At the DFT (PBEsol) level, WFe2Ni5 (I4/mmm) shows a shear sound speed (polycrystalline) of 3.139 km s⁻¹ and an elastic-constant Debye temperature TD of 467.3 K.